Calculated properties

r2SCAN gives Zr4InBi2 (I-42d) an imaginary part of the interband dielectric function at 0.5 eV of 55, an imaginary part of the interband dielectric function at 0.75 eV of 42, an imaginary part of the interband dielectric function at 1 eV of 29, an imaginary part of the interband dielectric function at 1.25 eV of 27, an imaginary part of the interband dielectric function at 1.5 eV of 20 and an imaginary part of the interband dielectric function at 2 eV of 15.
r2SCAN gives Mg2Pt3Zn (Cmmm) an imaginary part of the interband dielectric function at 3 eV of 11 and an imaginary part of the interband dielectric function at 5 eV of 5.6.